Simulation summary

Sc2BiSe [R-3m, No. 166] by r2SCAN → Se 4p PDOS per atom integrated over occupied states 4.8, occupied Se 4p band center relative to the Fermi level -5.17 eV
AgAlSeS [Cc, No. 9], N_S defect, in the growth that favours it most by r2SCAN with HSE06 band edges (remark: further charges may be stable) → formation energy with the Fermi level at midgap 1.98 eV
Ca2Rh4GaAs3 [P-4m2, No. 115] by r2SCAN → hyperbolic bandwidth 0.00 eV, average interband dielectric loss factor ε″ over the 800–2500 nm band 40
MnFeB2 [Amm2] by PBEsol → electron-phonon mass enhancement parameter λ of minority-spin carriers 0.69, spin-resolved λtr for the minority channel 0.74
Ba2Ga3Al4Ge [P-4m2, No. 115] by r2SCAN → ε2 at 0.5 eV excluding the intraband (Drude) term 34, ε2 at 0.75 eV excluding the intraband (Drude) term 22, ε2 at 1 eV excluding the intraband (Drude) term 22, ε2 at 1.25 eV excluding the intraband (Drude) term 19, ε2 at 1.5 eV excluding the intraband (Drude) term 22, ε2 at 2 eV excluding the intraband (Drude) term 28
Sc2Cr3Si4 [P41212], (001) surface, ending in half a plane of Sc over Cr by r2SCAN → electron work function 3.3 eV
K3SbO4 [P-1, No. 2] by r2SCAN+rVV10 → stabilisation energy of the self-trapped hole relative to the delocalised hole 1.00 eV, single-particle level of the hole polaron measured from the VBM 2.43 eV
C14H18N2OS [P-1, No. 2] by r2SCAN + SOC → energy separation of the spin-split valence bands 0.00 meV, linear spin-splitting coefficient for holes 0.00 eV Å, spin-splitting energy ΔE (CB) 0.00 meV, spin-splitting coefficient α for conduction electrons 0.00 eV Å
MgC2S2O6F6 [R-3, No. 148] by r2SCAN+rVV10 → bulk elastic modulus 17 GPa
C12H10Cl3N2Sb (001) [P-1, No. 2], outermost layer Cl, subsurface 5 H by r2SCAN+rVV10 → vertical relaxation of surface chlorine (negative towards the centre of the slab) -0.19 Å
HfMnSi [P4/nmm, No. 129] by r2SCAN → (ρλ)_max (worst transport axis) 43.3 ×10⁻¹⁶ Ω m²
ScAgAu4 [C2/m] by r2SCAN → (ρλ)_max (worst transport axis) 15.5 ×10⁻¹⁶ Ω m²